## VMoSi2Ge2 (space group Aem2)
HSE06 results
unit-cell volume (24 atoms): 328.8 Å³

## K2HSCl (space group P2_1/m)
PET-MAD-S 1.6 (machine-learned potential) results
volume of the conventional unit cell: 263.7 Å³
number of atoms in the cell: 10

## Ti6GaC (space group R-3)
r2SCAN results
unit-cell volume (hexagonal axes, Z = 3): 373.0 Å³

## LiCuGa2O4 (space group P2_1)
HSE06 results
volume of the unit cell (16 atoms): 182.7 Å³
volume per atom: 11.42 Å³

## LaB4 (space group P4/mbm)
vdW-DF-cx results
cell volume (Z = 4): 221.8 Å³

## MgNbRuNi (space group F-43m)
SevenNet-l3i5 (machine-learned potential) results
unit cell volume: 239.8 Å³
number of atoms in the cell: 16
volume per atom: 14.99 Å³

## Pt3Mg (space group Pm-3m)
MS-B86bl results
unit-cell volume: 59.68 Å³
number of formula units Z: 1
volume per atom: 14.92 Å³

## SrCoRuO5 (space group C2/c)
HSE06 results
volume of the unit cell: 410.9 Å³
number of atoms in the cell: 32

## γ-Fe
AM05 results
remark: not the ground state; doubtful
unit cell volume: 39.14 Å³
number of atoms in the cell: 4

## Pd3CuIn2 (space group P4/mmm)
r2SCAN results
unit cell volume (Z = 1): 95.94 Å³

## Ba4NiFeMo2O12 (space group P4/mmm)
r2SCAN results
conventional cell volume: 261.8 Å³
number of atoms in the cell: 20

## Mg3HfZr2Ni6 (space group Immm)
HISS results
unit cell volume (Z = 2): 354.7 Å³